r2SCAN run on SrAcTcN4 in P2_1/m, no. 11 finished: b-axis electron effective mass = 0.93 m0, electron effective mass along [001] = 1.1 m0, electron effective mass m* parallel to the reciprocal axis a* = 4.5 m0